Task: estimate the HSE06 result for Sc2Zn (space group Cmcm).
Answer: density of states within about 0.2 eV of the Fermi level 0.742 states/eV per atom

In experiments on B4C (R-3m), the band gap is 2.09 eV (boron carbide, exact stoichiometry not stated; later revised value).
Task: estimate the PBE0 result for rhombohedral B4C (structure from r2SCAN relaxation).
Answer: theoretical band gap 3.2 eV

Q: What does PBEsol give for PuPt2Si2 (space group P4/nmm) (+0.5% biaxial strain in the (001) plane) (remark: not the ground state)?
A: The density of states within about 0.2 eV of the Fermi level is 2.214 states/eV per atom, the spin polarisation near the Fermi level is 77.91 %, the largest spin moment on one atom is 4.941 μB, the energy relative to the unstrained cell is 0.424 meV/atom and the mean in-plane stress, positive in tension is 0.816 GPa.

Task: estimate the r2SCAN result for FrRa2Zn2F9 (space group R3m).
Answer: nearest neighbours (Zn–F) 1.97 Å, nearest neighbours (Ra–F) 2.80 Å and nearest neighbours (Fr–F) 3.02 Å